Calculated properties

Formula & Symmetry & Theory & Result \\
\hline
BaPd2Pb2 & P4/nmm & DFT-PBEsol & volume of the unit cell (10 atoms) 254.0 Å³; volume per atom 25.40 Å³ \\
Nd$_{3}$InN & Pm-3m & DFT-r2SCAN & unit-cell volume 130.1 Å³; number of formula units Z 1; volume per atom 26.02 Å³ \\
Sn$_{2}$Ge$_{4}$Si$_{3}$C$_{3}$ & Cm & PET-OMat-S (machine-learned potential) & cell volume 441.1 Å³; number of formula units Z 2 \\
MoMgZn$_{2}$ & P4/mmm & DFT-PBEsol & volume of the unit cell 61.07 Å³; number of formula units Z 1 \\
α-cristobalite SiO2 & P41212 & Vashishta (force field) & unit cell volume (Z = 4) 162.6 Å³ \\
BaGa$_{2}$Se$_{4}$ & P4/nbm & DFT-r2SCAN & unit-cell volume (Z = 2) 409.5 Å³; volume per atom 29.25 Å³ \\
Ta4WRe & P4/mmm & DFT-PBEsol & cell volume V (Z = 1) 100.1 Å³ \\
CaBi$_{4}$ & C2/c & r2SCAN+rVV10 & volume of the unit cell (Z = 4) 637.2 Å³ \\
Ni$_{3}$Pb & Pm-3m & DFT-HSE06 & unit cell volume (4 atoms) 53.04 Å³ \\
BAlN2 & Pca21 & PET-OMAD-S (machine-learned potential) & unit cell volume (16 atoms) 124.9 Å³ \\
SnTiSiGeO$_{7}$ & P1 & DFT-HSE06 & unit cell volume (Z = 1) 134.5 Å³ \\
Pd$_{2}$AuIn$_{4}$ & C2/m & DFT-HSE06 & cell volume V (14 atoms) 304.7 Å³ \\